First-principles data

| crystal | space group | functional | remark | electronic heat capacity coefficient [mJ/(mol K²)] |
|---|---|---|---|---|
| MnH2 | I4/mmm | PBEsol+DMFT | not the ground state | 32.55 |